Simulation summary

CuMg3O4 in Pm-3m was studied in r2SCAN meta-GGA, where its colour CIELAB (L*) equals 49, its colour CIELAB (a*) equals 41, its colour CIELAB (b*) equals 65 and its colour CIELAB (C*) equals 76.
antiperovskite La3InO was studied in r2SCAN+rVV10, where its colour CIELAB (L*) equals 81, its colour CIELAB (a*) equals 5 and its colour CIELAB (C*) equals 5.